Simulation summary

InAl7N8 in #8 by DFT-r2SCAN -> ferroelectric switching barrier (upper bound) 375 meV per atom, upper bound on the polar well depth 232 meV per atom, upper limit on the intrinsic ferroelectric switching field E_sw 155 MV/cm, excess energy of the non-polar reference phase over the polar crystal 375 meV per atom
BaSi6N8 in #44 by DFT-r2SCAN -> ferroelectric switching barrier (upper bound) 420 meV per atom, upper limit on the intrinsic ferroelectric switching field E_sw 79.1 MV/cm, excess energy of the non-polar reference phase over the polar crystal 420 meV per atom